DFT results

[r²SCAN] YRh4Al8 (I4/mmm): volume of the conventional unit cell = 404.0 Å³, number of formula units Z = 2, volume per atom = 15.54 Å³